[r2SCAN+U] Ni2Fe3Nb(PO4)6 in R3, rhombohedral: compression modulus = 140 GPa
[DFT (r2SCAN)] CuPF6 in Fm-3m, cubic: electron band mass = 0.58 m_e
[DFT (r2SCAN)] AgZnAsS3 in Cc, monoclinic: compression modulus = 47 GPa
[DFT (r2SCAN)] Si3GeS4Se4 in P1, triclinic: computed energy gap = 2.42 eV
[r2SCAN+D4] C14H8S2 in P21/c, monoclinic, at 4 gigapascals: mh* (harmonic average over directions) = 1.637 m_e
[rVV10] CaOCl in C2/m: arithmetic mean of the Voigt and Reuss shear moduli = 14.91 GPa, aggregate Young's modulus Y (VRH) = 38.72 GPa, Poisson's ratio (Hill) = 0.298
[r2SCAN+rVV10] Rb2CoMnS4 in Fddd, orthorhombic: Co-3d N(EF) per eV per Co atom = 0.63, Mn-3d N(EF) per eV per Mn atom = 0.096, S-3p N(EF) per eV per S atom = 0.080
[r2SCAN+U] AgCuF4 in I4/mcm, tetragonal: energy width ΔE of the hyperbolic window = 0.00 eV, mean ε2 over 800–2500 nm (interband only, no Drude term) = 4.0